First-principles data

crystal & symmetry & theory & remark & mixing energy relative to CuGaSe2 and CuBSe2 in the I-42d structure [meV per atom] \\
\hline
Cu2GaBSe4 & #82 & PBE0 & doubtful: it includes the strain energy of another functional's geometry & 9.282 \\